formula & space group & system & functional & remark & result \\
\hline
RhCuAl & Fmmm & - & r²SCAN & - & density of states within about 0.4 eV of the Fermi level 0.369 states/eV per atom \\
Cs$_2$SrCrI$_6$ & No. 12 & - & r²SCAN+U+rVV10 & - & sizes of spin moments (with spin-orbit coupling, Cr) 3.77 μB; net spin moment (with spin-orbit coupling) 4.01 μB per formula unit \\
LiGa$_6$Si & No. 44 & - & r²SCAN+rVV10 & - & magnetic moment 0.00 μB per atom \\
LiOsF$_6$ & No. 148 & 189Os Mössbauer spectroscopy & r²SCAN & - & isomer shift against a source of ¹⁸⁹Ir (Os) 0.25 mm/s \\
alpha-SrSiO$_3$ & No. 15 & T = 600 K & r²SCAN & - & lattice thermal conductivity (a) 1.5 W/(m K); lattice thermal conductivity (b) 1.5 W/(m K); lattice thermal conductivity (c) 1.9 W/(m K) \\
wurtzite-derived Mg2SbN3 & Cmc21 & - & r²SCAN & without LO-TO splitting & highest zone-center phonon 747 cm⁻¹ \\
Sr$_2$Cu$_2$ZnO$_2$S$_2$ & No. 139 & (101) face, terminated by a half layer of ZnO over S & r²SCAN & - & theoretical gap at face 1.12 eV \\
CsNaPbS$_2$ & No. 12 & - & r²SCAN+rVV10 & - & electron mass (along b) 0.46 m_e; electron mass (at 8° from c) 1.3 m_e; electron mass (at 8° from the normal to the bc plane) 3.3 m_e \\